DFT results

We ran r²SCAN on orthorhombic Ti3SnO (Cmcm) and found that its formation enthalpy is -1.31 eV/atom. We ran r²SCAN+rVV10 on rhombohedral NaTlB2Cl8 (R-3) and found that its formation enthalpy is -1.36 eV/atom. We ran r²SCAN on SnNb2O6 (C2/c) and found that its formation enthalpy is -2.59 eV/atom. We ran r²SCAN on monoclinic Ba2SnMo2N4 (P21) and found that its formation enthalpy is -0.65 eV/atom. When monoclinic LaCoGa (C2/m) is calculated with r²SCAN, the formation enthalpy is -0.40 eV/atom. We ran r²SCAN+rVV10 on monoclinic C13H12O5 (P21) and found that its formation enthalpy is -0.32 eV/atom. When rhombohedral Mg2SnHg2Se5 (R3m) is calculated with HSE (remark: doubtful: it includes the strain energy of another functional's geometry), the formation enthalpy is -0.66 eV/atom. We ran r²SCAN+rVV10 on rhombohedral Tl3Ac3US8 (R-3m) and found that its formation enthalpy is -1.71 eV/atom. When monoclinic Al2V2O7 (C2/c) is calculated with r²SCAN+U, the formation enthalpy is -2.81 eV/atom. We ran r²SCAN on monoclinic Ti5NiN (P21/m) and found that its formation enthalpy is -0.74 eV/atom. When trigonal AgHf3S6 (P-31m) is calculated with r²SCAN+rVV10, the formation enthalpy is -1.56 eV/atom. When monoclinic CsRbCdMg2O4 (Cm) is calculated with MACE-MPA-0+D3(BJ) (machine-learned potential), the formation enthalpy is -1.92 eV/atom. We ran r²SCAN on tetragonal Y3In4Ge (I4/mcm) and found that its formation enthalpy is -0.65 eV/atom. We ran r²SCAN on Y5B (Cmcm) and found that its formation enthalpy is -0.08 eV/atom. When trigonal TiPt2S5Se (P3m1) is calculated with LDA (remark: doubtful: it includes the strain energy of another functional's geometry), the formation enthalpy is -0.78 eV/atom. We ran r²SCAN on Pb3Mn2V3O12F (P63/m) and found that its formation enthalpy is -2.18 eV/atom.